DFT results

[r²SCAN] YPdGa (space group Pnma): V/N = 19.6 Å3/atom
[r²SCAN] MnAu5 (space group Cmmm): V/N = 17.2 Å3/atom
[GGA-PBEsol] Lu2AsTe (space group P63/mmc): V/N = 24.2 Å3/atom
[GGA-PBEsol] AgAuCu4I4Br4 (space group Imm2): V/N = 28.6 Å3/atom